Computed values

Calculations on NaB$_3$SeO$_7$ (P2$_1$/c, No. 14) with r²SCAN yield an electron density-of-states effective mass of 12 m_0, an effective DOS N$_c$ (T = 300 K) of 1e+21 cm^-3, an energy separation to the next conduction band of 0.00 eV, a m$_h$* of 5.8 m_0, a hole density-of-states effective mass of 10 m_0 and an effective density of states in the valence band at 300 K of 8.5e+20 cm^-3.

With r2SCAN+rVV10, we obtain for Al$_2$InCsCl$_8$ (R$\bar{3}$, No. 148) an electron density-of-states effective mass of 0.71 m_0, an effective DOS N$_c$ (T = 300 K) of 1.5e+19 cm^-3, an energy separation to the next conduction band of 0.60 eV, a m$_h$* of 11 m_0, a hole density-of-states effective mass of 15 m_0 and an effective density of states in the valence band at 300 K of 1.5e+21 cm^-3.

With r2SCAN+rVV10, we obtain for Pu$_2$TlRbCl$_8$ (P2/m, No. 10) an electron density-of-states effective mass of 22 m_0, an effective DOS N$_c$ (T = 300 K) of 2.5e+21 cm^-3, an E(next same-spin CB) − E(lowest CB) of 0.16 eV, a hole density-of-states effective mass of 30 m_0, an effective density of states in the valence band at 300 K of 4.1e+21 cm^-3 and an energy separation to the next valence band of the same spin of 0.09 eV.

With r²SCAN, we obtain for Ga$_2$SiO$_4$F$_2$ (Pnma, No. 62) an electron density-of-states effective mass of 0.41 m_0, an effective DOS N$_c$ (T = 300 K) of 6.5e+18 cm^-3, an energy separation to the next conduction band of 1.93 eV, a m$_h$* of 3.0 m_0, a hole density-of-states effective mass of 3.4 m_0 and an effective density of states in the valence band at 300 K of 1.6e+20 cm^-3.

Calculations on MnTl$_2$Cl$_6$ (Fm$\bar{3}$m, No. 225) with r2SCAN+U+rVV10 yield an electron density-of-states effective mass of 1.1 m_0, an effective DOS N$_c$ (T = 300 K) of 3.1e+19 cm^-3, an E(next same-spin CB) − E(lowest CB) of 0.33 eV, a m$_h$* of 1.0 m_0, a hole density-of-states effective mass of 2.2 m_0 and an effective density of states in the valence band at 300 K of 8.1e+19 cm^-3.

With r2SCAN+rVV10, we obtain for potassium tetrachlorogallate (Pnma, No. 62) an electron density-of-states effective mass of 0.59 m_0, an effective DOS N$_c$ (T = 300 K) of 1.1e+19 cm^-3, an energy separation to the next conduction band of 0.23 eV, a m$_h$* of 5.6 m_0, a hole density-of-states effective mass of 11 m_0 and an effective density of states in the valence band at 300 K of 8.6e+20 cm^-3.

Calculations on C$_4$H$_9$N$_7$ (P2$_1$/m, No. 11) with r2SCAN+rVV10 yield an electron density-of-states effective mass of 5.4 m_0, an effective DOS N$_c$ (T = 300 K) of 3.2e+20 cm^-3, an energy separation to the next conduction band of 0.00 eV, a m$_h$* of 10 m_0, a hole density-of-states effective mass of 11 m_0 and an effective density of states in the valence band at 300 K of 9.6e+20 cm^-3.

With r2SCAN+rVV10, we obtain for GeSeF (C2/m, No. 12) an electron density-of-states effective mass of 2.0 m_0, an effective DOS N$_c$ (T = 300 K) of 7.1e+19 cm^-3, an energy separation to the next conduction band of 1.31 eV, a m$_h$* of 0.87 m_0, a hole density-of-states effective mass of 1.1 m_0 and an effective density of states in the valence band at 300 K of 2.8e+19 cm^-3.

With r2SCAN+U, we obtain for MnSmTeO$_6$ (Cc, No. 9) an electron density-of-states effective mass of 6.9 m_0, an effective DOS N$_c$ (T = 300 K) of 4.6e+20 cm^-3, an E(next same-spin CB) − E(lowest CB) of 0.00 eV, an E$_{CBM}$(opposite spin) − E$_{CBM}$ of 1.02 eV, a m$_h$* of 5.0 m_0 and a hole density-of-states effective mass of 3.2 m_0.

With r2SCAN+U, we obtain for VInCl$_2$F (P4/mmm, No. 123) an electron density-of-states effective mass of 0.30 m_0, an effective DOS N$_c$ (T = 300 K) of 4.1e+18 cm^-3, an E(next same-spin CB) − E(lowest CB) of 0.98 eV, a m$_h$* of 9.6 m_0, a hole density-of-states effective mass of 19 m_0 and an effective density of states in the valence band at 300 K of 2.1e+21 cm^-3.

Calculations on VZnBiO$_5$ (P2$_1$/c, No. 14) with r²SCAN yield an electron density-of-states effective mass of 8.0 m_0, an effective DOS N$_c$ (T = 300 K) of 5.7e+20 cm^-3, an energy separation to the next conduction band of 0.00 eV, a m$_h$* of 3.6 m_0, a hole density-of-states effective mass of 5.2 m_0 and an effective density of states in the valence band at 300 K of 3e+20 cm^-3.

Calculations on C20H13NO2 (P21) with r2SCAN+rVV10 yield an electron density-of-states effective mass of 3.3 m_0, an effective DOS N$_c$ (T = 300 K) of 1.5e+20 cm^-3, an energy separation to the next conduction band of 0.12 eV, a m$_h$* of 6.2 m_0, a hole density-of-states effective mass of 8.8 m_0 and an effective density of states in the valence band at 300 K of 6.5e+20 cm^-3.

Calculations on Mg$_2$Na$_3$F$_7$ (I4/mmm, No. 139) with r²SCAN yield an electron density-of-states effective mass of 0.57 m_0, an effective DOS N$_c$ (T = 300 K) of 1.1e+19 cm^-3, an energy separation to the next conduction band of 1.47 eV, a m$_h$* of 6.6 m_0, a hole density-of-states effective mass of 8.4 m_0 and an effective density of states in the valence band at 300 K of 6.2e+20 cm^-3.

With r2SCAN+rVV10, we obtain for C$_{16}$H$_{16}$N$_2$O$_4$ (P$\bar{1}$, No. 2) an electron density-of-states effective mass of 2.3 m_0, an effective DOS N$_c$ (T = 300 K) of 8.6e+19 cm^-3, an energy separation to the next conduction band of 0.02 eV, a m$_h$* of 4.0 m_0, a hole density-of-states effective mass of 4.5 m_0 and an effective density of states in the valence band at 300 K of 2.4e+20 cm^-3.

Calculations on UAuRbSe$_2$S (C2/m, No. 12) with r2SCAN+rVV10 yield an electron density-of-states effective mass of 8.4 m_0, an effective DOS N$_c$ (T = 300 K) of 6.1e+20 cm^-3, an E(next same-spin CB) − E(lowest CB) of 0.00 eV, a m$_h$* of 7.1 m_0, a hole density-of-states effective mass of 6.4 m_0 and an effective density of states in the valence band at 300 K of 4.1e+20 cm^-3.

Calculations on NbCoRa$_2$O$_6$ (I4/mmm, No. 139) with r2SCAN+U yield an electron density-of-states effective mass of 9.6 m_0, an effective DOS N$_c$ (T = 300 K) of 7.5e+20 cm^-3, an E(next same-spin CB) − E(lowest CB) of 0.00 eV, a m$_h$* of 1.2 m_0, a hole density-of-states effective mass of 1.6 m_0 and an effective density of states in the valence band at 300 K of 5.3e+19 cm^-3.

Calculations on magnesium hexafluorostannate (P312, No. 149) with r²SCAN yield an electron density-of-states effective mass of 0.63 m_0, an effective DOS N$_c$ (T = 300 K) of 1.3e+19 cm^-3, a m$_h$* of 9.6 m_0, a hole density-of-states effective mass of 18 m_0, an effective density of states in the valence band at 300 K of 2e+21 cm^-3 and a VB1–VB2 splitting of 0.00 eV.

With r2SCAN+rVV10, we obtain for AlRbTe$_2$ (I4/mcm, No. 140) an electron density-of-states effective mass of 0.37 m_0, an effective DOS N$_c$ (T = 300 K) of 5.6e+18 cm^-3, an energy separation to the next conduction band of 1.51 eV, a m$_h$* of 0.78 m_0, a hole density-of-states effective mass of 2.8 m_0 and an effective density of states in the valence band at 300 K of 1.2e+20 cm^-3.

With r2SCAN+U, we obtain for hexagonal strontium nickelate (P6$_3$/mmc, No. 194) an electron density-of-states effective mass of 5.3 m_0, an effective DOS N$_c$ (T = 300 K) of 3e+20 cm^-3, an energy separation to the next conduction band of 0.00 eV, a m$_h$* of 2.0 m_0, a hole density-of-states effective mass of 1.9 m_0 and an effective density of states in the valence band at 300 K of 6.8e+19 cm^-3.

With r2SCAN+rVV10, we obtain for C$_{12}$H$_{14}$Cl$_2$N$_2$OSZn (P$\bar{1}$, No. 2) an electron density-of-states effective mass of 10 m_0, an effective DOS N$_c$ (T = 300 K) of 8e+20 cm^-3, an energy separation to the next conduction band of 0.00 eV, a m$_h$* of 14 m_0, a hole density-of-states effective mass of 8.4 m_0 and an effective density of states in the valence band at 300 K of 6.2e+20 cm^-3.

Calculations on AgYSrS$_3$ (C2/m, No. 12) with r²SCAN yield an electron density-of-states effective mass of 0.51 m_0, an effective DOS N$_c$ (T = 300 K) of 9.1e+18 cm^-3, an energy separation to the next conduction band of 0.68 eV, a m$_h$* of 0.67 m_0, a hole density-of-states effective mass of 1.3 m_0 and an effective density of states in the valence band at 300 K of 3.6e+19 cm^-3.

Calculations on Ga$_8$InCs$_3$ (I$\bar{4}$m2, No. 119) with r²SCAN yield an electron density-of-states effective mass of 0.68 m_0, an effective DOS N$_c$ (T = 300 K) of 1.4e+19 cm^-3, an energy separation to the next conduction band of 0.48 eV, a m$_h$* of 0.22 m_0, a hole density-of-states effective mass of 1.9 m_0 and an effective density of states in the valence band at 300 K of 6.6e+19 cm^-3.

With r2SCAN+rVV10, we obtain for C$_{14}$H$_{14}$O$_2$S$_2$ (P$\bar{1}$, No. 2) an electron density-of-states effective mass of 8.2 m_0, an effective DOS N$_c$ (T = 300 K) of 5.9e+20 cm^-3, an energy separation to the next conduction band of 0.84 eV, a m$_h$* of 3.6 m_0, a hole density-of-states effective mass of 4.1 m_0 and an effective density of states in the valence band at 300 K of 2.1e+20 cm^-3.

With r2SCAN+U+rVV10, we obtain for Zn2CoCl6 (C2/c) an electron density-of-states effective mass of 20 m_0, an effective DOS N$_c$ (T = 300 K) of 2.3e+21 cm^-3, an E(next same-spin CB) − E(lowest CB) of 0.01 eV, a m$_h$* of 12 m_0, a hole density-of-states effective mass of 13 m_0 and an effective density of states in the valence band at 300 K of 1.1e+21 cm^-3.